Computed values

compound & space group & theory & result \\
\hline
Hf$_2$PPd & Cmcm & SevenNet-l3i5 (machine-learned potential) & cell volume 295.2 Å³; number of atoms in the cell 16; volume per atom 18.45 Å³ \\
AgSbTe & C2/m & LDA & cell volume (12 atoms) 309.6 Å³ \\